r2SCAN+SOC predicts that conduction-band electrons in monoclinic Ga<sub>2</sub>Se<sub>5</sub> in C2/m has a Seebeck coefficient S at T = 600 K and doping concentration 1e+18 cm⁻³ of -520 μV/K, a Seebeck coefficient S at T = 600 K and doping concentration 1e+19 cm⁻³ of -326 μV/K, a Seebeck coefficient S at T = 600 K and doping concentration 1e+20 cm⁻³ of -158 μV/K and a Seebeck coefficient S at T = 600 K and doping concentration 1e+21 cm⁻³ of -52 μV/K.